Simulation summary

| crystal | symmetry | theory | electron density-of-states effective mass (HSE06) [m₀] |
|---|---|---|---|
| AsCdIn3Se4 | P3m1 | HSE06 with spin-orbit coupling where it matters, at 300 K | 0.09 |
| AgAsO3 | R-3 | HSE06 with spin-orbit coupling where it matters, at 300 K | 0.30 |